In2MoS2 (P-6m2) / r²SCAN+rVV10 / charge-current spin polarization P<sub>j</sub> (majority spin positive): 0.0 % / Fermi velocity (RMS average): 10.10 10⁵ m/s / minimum plasma frequency over all directions: 0.49 eV / bulk resistivity times mean free path, ρ<sub>0λ</sub>: 22.8 10⁻¹⁶ Ω m² / best-axis ρλ product: 15.3 10⁻¹⁶ Ω m² / resistivity times electron mean free path along the axis where the product is largest: 799.6 10⁻¹⁶ Ω m²
tetragonal SrRu<sub>2</sub>Si<sub>2</sub> (I4/mmm, No. 139) / r2SCAN / charge-current spin polarization P<sub>j</sub> (majority spin positive): 0.0 %
tetragonal Nb<sub>4</sub>TcTe<sub>4</sub> (I4/m, No. 87) / r2SCAN / charge-current spin polarization P<sub>j</sub> (majority spin positive): 0.0 % / minimum plasma frequency over all directions: 1.61 eV / ω<sub>p</sub> (maximum over directions): 1.76 eV / bulk resistivity times mean free path, ρ<sub>0λ</sub>: 38.2 10⁻¹⁶ Ω m² / best-axis ρλ product: 31.8 10⁻¹⁶ Ω m² / resistivity times electron mean free path along the axis where the product is largest: 42.5 10⁻¹⁶ Ω m²
Lu3Ni4Ir2B3 (C222) / r2SCAN / charge-current spin polarization P<sub>j</sub> (majority spin positive): 0.0 % / minimum plasma frequency over all directions: 1.83 eV / ω<sub>p</sub> (maximum over directions): 2.11 eV / bulk resistivity times mean free path, ρ<sub>0λ</sub>: 34.8 10⁻¹⁶ Ω m² / best-axis ρλ product: 30.9 10⁻¹⁶ Ω m² / resistivity times electron mean free path along the axis where the product is largest: 41.8 10⁻¹⁶ Ω m²
hexagonal BaIr<sub>2</sub> (P6/mmm, No. 191) / r²SCAN+rVV10 / charge-current spin polarization P<sub>j</sub> (majority spin positive): 0.0 % / Fermi velocity (RMS average): 3.85 10⁵ m/s / minimum plasma frequency over all directions: 1.04 eV / bulk resistivity times mean free path, ρ<sub>0λ</sub>: 14.4 10⁻¹⁶ Ω m² / best-axis ρλ product: 9.9 10⁻¹⁶ Ω m² / resistivity times electron mean free path along the axis where the product is largest: 150.5 10⁻¹⁶ Ω m²
orthorhombic NdTmSbTe<sub>3</sub> (Pmm2, No. 25) / r²SCAN+rVV10 / charge-current spin polarization P<sub>j</sub> (majority spin positive): 0.0 % / Fermi velocity (RMS average): 14.33 10⁵ m/s / minimum plasma frequency over all directions: 0.64 eV / bulk resistivity times mean free path, ρ<sub>0λ</sub>: 29.5 10⁻¹⁶ Ω m² / best-axis ρλ product: 19.3 10⁻¹⁶ Ω m² / ω<sub>p</sub> (maximum over directions): 6.10 eV
tetragonal Ti<sub>5</sub>CoGa<sub>4</sub> (P4/mmm, No. 123) / r2SCAN / charge-current spin polarization P<sub>j</sub> (majority spin positive): 0.0 % / minimum plasma frequency over all directions: 2.24 eV / ω<sub>p</sub> (maximum over directions): 4.02 eV / bulk resistivity times mean free path, ρ<sub>0λ</sub>: 14.2 10⁻¹⁶ Ω m² / resistivity scaling figure of merit ρλ (best axis): 10.9 10⁻¹⁶ Ω m² / resistivity times electron mean free path along the axis where the product is largest: 34.9 10⁻¹⁶ Ω m²
tetragonal Ti<sub>2</sub>Au<sub>3</sub>Cd<sub>2</sub> (I4/mmm, No. 139) / r²SCAN+rVV10 / charge-current spin polarization P<sub>j</sub> (majority spin positive): 0.0 % / Fermi velocity (RMS average): 5.92 10⁵ m/s / minimum plasma frequency over all directions: 3.20 eV / bulk resistivity times mean free path, ρ<sub>0λ</sub>: 15.0 10⁻¹⁶ Ω m² / best-axis ρλ product: 12.6 10⁻¹⁶ Ω m² / resistivity times electron mean free path along the axis where the product is largest: 24.1 10⁻¹⁶ Ω m²
TaNbSe (P4/nmm) / r2SCAN / charge-current spin polarization P<sub>j</sub> (majority spin positive): 0.0 % / minimum plasma frequency over all directions: 2.41 eV / ω<sub>p</sub> (maximum over directions): 3.39 eV / bulk resistivity times mean free path, ρ<sub>0λ</sub>: 21.0 10⁻¹⁶ Ω m² / best-axis ρλ product: 18.3 10⁻¹⁶ Ω m² / resistivity times electron mean free path along the axis where the product is largest: 29.9 10⁻¹⁶ Ω m²
orthorhombic YAg (Cmcm, No. 63) / r²SCAN+rVV10 / charge-current spin polarization P<sub>j</sub> (majority spin positive): 0.0 % / Fermi velocity (RMS average): 3.68 10⁵ m/s / minimum plasma frequency over all directions: 3.43 eV / bulk resistivity times mean free path, ρ<sub>0λ</sub>: 14.9 10⁻¹⁶ Ω m² / best-axis ρλ product: 13.6 10⁻¹⁶ Ω m² / resistivity times electron mean free path along the axis where the product is largest: 16.6 10⁻¹⁶ Ω m²
orthorhombic FeP<sub>3</sub> (Pnma, No. 62) / r2SCAN / charge-current spin polarization P<sub>j</sub> (majority spin positive): 0.0 % / minimum plasma frequency over all directions: 0.95 eV / ω<sub>p</sub> (maximum over directions): 1.35 eV / bulk resistivity times mean free path, ρ<sub>0λ</sub>: 131.2 10⁻¹⁶ Ω m² / best-axis ρλ product: 107.2 10⁻¹⁶ Ω m² / resistivity times electron mean free path along the axis where the product is largest: 173.0 10⁻¹⁶ Ω m²
tetragonal Cs<sub>2</sub>Pt<sub>2</sub>Bi<sub>2</sub>I (I4/mmm, No. 139) / r²SCAN+rVV10 / charge-current spin polarization P<sub>j</sub> (majority spin positive): 0.0 % / Fermi velocity (RMS average): 7.64 10⁵ m/s / minimum plasma frequency over all directions: 0.57 eV / bulk resistivity times mean free path, ρ<sub>0λ</sub>: 28.8 10⁻¹⁶ Ω m² / best-axis ρλ product: 19.4 10⁻¹⁶ Ω m² / ω<sub>p</sub> (maximum over directions): 4.44 eV
hexagonal Lu<sub>8</sub>Te (P-62m, No. 189) / r²SCAN+rVV10 / charge-current spin polarization P<sub>j</sub> (majority spin positive): 0.0 % / Fermi velocity (RMS average): 3.04 10⁵ m/s / minimum plasma frequency over all directions: 1.71 eV / bulk resistivity times mean free path, ρ<sub>0λ</sub>: 22.2 10⁻¹⁶ Ω m² / best-axis ρλ product: 10.7 10⁻¹⁶ Ω m² / resistivity times electron mean free path along the axis where the product is largest: 48.1 10⁻¹⁶ Ω m²
orthorhombic ordered CsHg<sub>2.5</sub>Cd<sub>0.5</sub> (Amm2, No. 38) / r²SCAN+rVV10 / charge-current spin polarization P<sub>j</sub> (majority spin positive): 0.0 % / maximum-to-median ratio of the three principal plasma frequencies: 2.0
rhombohedral Y<sub>3</sub>Ir<sub>2</sub> (R-3, No. 148) / r2SCAN / charge-current spin polarization P<sub>j</sub> (majority spin positive): 0.0 % / minimum plasma frequency over all directions: 1.73 eV / ω<sub>p</sub> (maximum over directions): 2.21 eV / bulk resistivity times mean free path, ρ<sub>0λ</sub>: 33.5 10⁻¹⁶ Ω m² / best-axis ρλ product: 29.3 10⁻¹⁶ Ω m² / resistivity times electron mean free path along the axis where the product is largest: 46.8 10⁻¹⁶ Ω m²
hexagonal Bi<sub>2</sub>Ta<sub>3</sub>S<sub>6</sub> (P-62m, No. 189) / r2SCAN / charge-current spin polarization P<sub>j</sub> (majority spin positive): 0.0 % / minimum plasma frequency over all directions: 2.54 eV / ω<sub>p</sub> (maximum over directions): 2.57 eV / bulk resistivity times mean free path, ρ<sub>0λ</sub>: 33.9 10⁻¹⁶ Ω m² / best-axis ρλ product: 29.9 10⁻¹⁶ Ω m² / resistivity times electron mean free path along the axis where the product is largest: 46.4 10⁻¹⁶ Ω m²
tetragonal CuAl<sub>8</sub> (I4/mmm, No. 139) / r2SCAN / charge-current spin polarization P<sub>j</sub> (majority spin positive): 0.0 % / minimum plasma frequency over all directions: 8.76 eV / ω<sub>p</sub> (maximum over directions): 10.07 eV / bulk resistivity times mean free path, ρ<sub>0λ</sub>: 7.0 10⁻¹⁶ Ω m² / resistivity scaling figure of merit ρλ (best axis): 6.6 10⁻¹⁶ Ω m² / resistivity times electron mean free path along the axis where the product is largest: 7.9 10⁻¹⁶ Ω m²